Calculations on Fe<sub>5</sub>W [F-43m, No. 216] with r2SCAN yield an absolute value of the spin moment μ<sub>S</sub> at the W site (SOC included) of 0.73 Bohr magnetons and a net spin magnetisation including spin-orbit coupling of 11.54 μB per formula unit.
With r2SCAN, we obtain for Ac2RhSi3 [Fmmm] a heat of formation of -0.89 eV/atom.
Calculations on AlB2-type HfB<sub>2</sub> with PBEsol with spin–orbit coupling yield an intrinsic resistivity at 300 K of 5.3 μΩ cm. In experiments on HfB2 (P6/mmm), the resistivity is 8.8 μΩ cm (hexagonal, 298 K).
With r2SCAN, we obtain for Au<sub>2</sub>AgSc<sub>3</sub> [P4/mmm, No. 123] a bare Drude plasma energy of 5.38 eV, a minimum unscreened plasma energy over polarizations of 4.94 eV, a lowest-energy plasmon of 11.68 eV, a −ε<sub>1</sub>/ε<sub>2</sub> at 633 nm of 0.53, an absorptance averaged over the solar spectrum in the opaque limit of 41 % and a daylight transmittance of a 10 nm film of 59 %.
Calculations on Ga<sub>2</sub>Y<sub>4</sub>Te [I-42d, No. 122] with r2SCAN yield a shear modulus μ of 35.1 GPa, a Young's modulus of 88.3 GPa, a Poisson's ratio of 0.26, a mass density of 5.61 g/cm3, a bulk modulus B of 60.5 GPa and a universal anisotropy factor A<sub>U</sub> of 0.46.
With HSE06, we obtain for MoCo3 [P63/mmc] (on the lattice of MoRh3) (remark: doubtful) a softest optical mode frequency at q = 0 (negative if unstable) of -587.6 cm⁻¹.
Calculations on VRuRhZn [F-43m] with r2SCAN yield a V 3d PDOS per atom integrated over occupied states of 3.8, a centroid of the occupied V 3d PDOS (E<sub>F</sub> = 0) of -2.93 eV, a Ru 4d PDOS per atom integrated over occupied states of 7.6, a centroid of the occupied Ru 4d PDOS (E<sub>F</sub> = 0) of -2.89 eV, a Rh 4d PDOS per atom integrated over occupied states of 8.4 and a centroid of the occupied Rh 4d PDOS (E<sub>F</sub> = 0) of -3.49 eV.
Calculations on n-type conduction in Mg<sub>5</sub>Te<sub>4</sub>S [I-4m2, No. 119] with r2SCAN with spin–orbit coupling yield a Seebeck coefficient (1e+18 cm⁻³ doping, 300 K) of -333 μV/K, a Seebeck coefficient (1e+19 cm⁻³ doping, 300 K) of -153 μV/K and a Seebeck coefficient (1e+20 cm⁻³ doping, 300 K) of -46 μV/K.
With HSE06, we obtain for Y2SnTe [R-3m] a bandgap calculated with spin–orbit coupling (SOC) of 0.00 eV.
Calculations on Sn<sub>4</sub>SrBa [P2/m, No. 10] with r2SCAN yield a real part of the relative permittivity at 633 nm of 15 and an imaginary relative permittivity (2nk) at 633 nm of 20.
With r2SCAN, we obtain for Co<sub>2</sub>Zr<sub>2</sub>Y [I4/mmm, No. 139] (remark: The state that began with all its spins parallel has lost its moments, and lies 2.8 meV per spin above this order in r2SCAN, which is far less than parallel spins do in the model. So its spins don't follow the model, and none of these values can be relied on) a bandwidth of spin-wave excitations of 186 meV.
Calculations on HfNbC2 [Pmmn] with PBEsol yield a softest optical mode frequency at q = 0 (negative if unstable) of 137.5 cm⁻¹, an electron-phonon coupling strength λ of 0.623 and an electron MFP at 300 K of 5.184 nm.